Calculations on the La2Pd2O5 (110)/trigonal SiO2 (10-10) interface with r²SCAN+rVV10 yield a shortest distance across the interface of 1.63 Å.